Computed values

* yttrium oxytungstate (P2₁2₁2₁), N replacing O, position 4a, x/a = 0.18, y/b = 0.64, z/c = 0.82: HSE06 (remark: further charges may be stable) (2+/3+) thermodynamic transition level above the valence band edge 1.25 eV, (2+/3+) thermodynamic transition level below the conduction band edge 3.74 eV, (+/2+) thermodynamic transition level above the valence band edge 1.83 eV, (+/2+) thermodynamic transition level below the conduction band edge 3.16 eV, (-/+) thermodynamic transition level above the valence band edge 2.11 eV, (-/+) thermodynamic transition level below the conduction band edge 2.88 eV
* (32̄1̄2)-oriented Fe₈Si surface (R3̄): r2SCAN surface energy σ 2.6 J m⁻²
* CdBeSe2 (Pna21): r2SCAN electron Fröhlich coupling constant 0.539, electron polaron binding energy 18 meV, polaron-renormalized electron effective mass 0.21 m₀, hole–LO-phonon Fröhlich coupling αh 1.06, binding energy of the hole polaron 35 meV, average longitudinal optical (LO) phonon energy 32 meV
* AlNb₂Zr (P4/mmm): r2SCAN resistivity–mean free path product along the worst axis 12.0 ×10⁻¹⁶ Ω m²
* YCe₂Tl₃S₆ (C2/m): r2SCAN+rVV10 electron effective mass me* at 4° to [101] 4.9 m₀, electron effective mass me* at 9° to [101̄] 9.1 m₀, electron effective mass along [010] 11 m₀
* cadmium tetrahydroborate (P4₂nm): r2SCAN volume per atom 9 Å3/atom
* Zn₂Mg₂S₂TeSe (Pm): PET-OMat-S (machine-learned potential) arithmetic mean of the Voigt and Reuss shear moduli 20.31 GPa, Hill-averaged Young's modulus 53.72 GPa, ν_VRH 0.322, longitudinal wave speed cL in a polycrystal 4.543 km s⁻¹, transverse acoustic velocity vT in polycrystalline form 2.326 km s⁻¹, ΘD (elastic) 265.7 K
* Cu₂YMg (P4/mmm): PET-OMat-S (machine-learned potential) enthalpy of formation -0.1 eV/atom